{"formula": "Li2InGaSe2Te2", "sg": "P1", "xc": "HSE", "energy relative to the C2 order [meV/atom]": 42.45}